Na7PaS6 (space group R3)
functional: r²SCAN
unit cell volume (hexagonal axes, Z = 3): 1018 Å³

HfTaCu (space group P4/mmm)
functional: GGA-PBEsol
unit cell volume (Z = 2): 102.0 Å³

MnPdN2 (space group I-42d)
functional: GGA-PBEsol
unit-cell volume: 174.1 Å³
number of atoms in the cell: 16
volume per atom: 10.88 Å³

TaVIr10 (space group Imm2)
functional: GGA-PBEsol
volume of the unit cell: 340.7 Å³
number of formula units Z: 2

B11 ZrAg (space group P4/nmm)
functional: RPBE
unit cell volume (4 atoms): 83.48 Å³

TaFe4Zn (space group F-43m)
functional: HISS
remark: doubtful
unit cell volume: 335.5 Å³
number of atoms in the cell: 24

rock-salt VC (space group Fm-3m)
functional: DFT-LDA
cell volume V (Z = 4): 68.34 Å³
volume per atom: 8.542 Å³

HfTa2N (space group Immm)
functional: rev-vdW-DF2
unit cell volume: 123.4 Å³
number of atoms in the cell: 8

Co5Pt6 (space group Immm)
functional: HSE
remark: doubtful: it relaxed to a cell whose proportions differ from the given one's by over 8%
unit cell volume (22 atoms): 322.6 Å³

BaNiAl4 (space group Pmma)
functional: r²SCAN
unit cell volume (12 atoms): 249.2 Å³

HfCuAl (space group F-43m)
functional: optB88-vdW
unit cell volume: 214.4 Å³
number of formula units Z: 4

YScGe3S (space group Cmcm)
functional: r²SCAN
conventional cell volume (24 atoms): 472.1 Å³